First-principles data

[r2SCAN meta-GGA] FeH8Mg2Na2 (space group No. 55): 50 K vibrational entropy = 9 J/(mol K), 100 K vibrational entropy = 40 J/(mol K), 200 K vibrational entropy = 108 J/(mol K), 298 K vibrational entropy = 165 J/(mol K), 600 K vibrational entropy = 308 J/(mol K), 1000 K vibrational entropy = 445 J/(mol K)
[r2SCAN+rVV10] Ca2BiAs2 (space group P4/mbm): E_hull = 89 meV atom⁻¹, E_coh = 3.56 eV atom⁻¹, electronic density of states at the Fermi level N(E_F) = 0.29 per eV per atom, band-structure Sommerfeld coefficient γ_band = 3.40 mJ/(mol K²), ρ_calc = 5.75 g/cm3, formation energy with SOC = -0.924 eV atom⁻¹